DFT results

r²SCAN run on hexagonal La3AgSiS7 (P6_3), for T = 300 K finished: κ_L = 2.3 W/m-K, lattice thermal conductivity κ_pure of isotopically pure material = 2.3 W/m-K, lattice thermal conductivity κ_L for 100 nm grains = 1.7 W/m-K, lattice thermal diffusivity (D_lat) = 1.4 mm²/s, C_V = 1.62 MJ/(m³ K), anharmonic phonon line width in % of frequency (heat-capacity-weighted average) = 2.0
r²SCAN run on CaZrS3 (Pnma), at 600 K finished: κ_L along a = 1.4 W/m-K, κ_ph ∥ b = 1.9 W/m-K, lattice thermal conductivity κ_l in the c direction = 0.97 W/m-K
r²SCAN run on trigonal Tm2O2(CN2) (P-3m1), for T = 300 K finished: κ_L along a = 10 W/m-K, κ_ph ∥ b = 10 W/m-K, lattice thermal conductivity κ_l in the c direction = 6.0 W/m-K
r²SCAN run on L12 Mn3Ge (Pm-3m), for T = 600 K (remark: metallic, and in good metals electrons carry most of the heat; the lattice part leaves out scattering by electrons, so may be too high) finished: κ_L = 8.1 W/m-K, lattice thermal conductivity κ_pure of isotopically pure material = 8.2 W/m-K, lattice thermal conductivity κ_L for 100 nm grains = 7.3 W/m-K, lattice thermal diffusivity (D_lat) = 2.7 mm²/s, C_V = 2.95 MJ/(m³ K), anharmonic phonon line width in % of frequency (heat-capacity-weighted average) = 1.7
r²SCAN+U run on triclinic Cr(SO4)F (P-1), for T = 600 K finished: κ_L along a = 2.8 W/m-K, κ_ph ∥ b = 2.3 W/m-K, lattice thermal conductivity κ_l in the c direction = 2.6 W/m-K
r²SCAN+U run on rhombohedral NiIrF6 (R-3), for T = 600 K finished: κ_L along a = 4.4 W/m-K, κ_ph ∥ b = 4.4 W/m-K, lattice thermal conductivity κ_l in the c direction = 6.0 W/m-K
r²SCAN+rVV10 run on rhombohedral MnPt3O8 (R-3m), for T = 300 K finished: κ_L along a = 130 W/m-K, κ_ph ∥ b = 130 W/m-K, lattice thermal conductivity κ_l in the c direction = 5.2 W/m-K
r²SCAN+U run on RbRa2Ni2F9 (R3m), at 300 K finished: κ_L = 1.3 W/m-K, lattice thermal conductivity κ_pure of isotopically pure material = 1.3 W/m-K, lattice thermal conductivity κ_L for 100 nm grains = 1.1 W/m-K, lattice thermal diffusivity (D_lat) = 0.54 mm²/s, C_V = 2.46 MJ/(m³ K), anharmonic phonon line width in % of frequency (heat-capacity-weighted average) = 4.3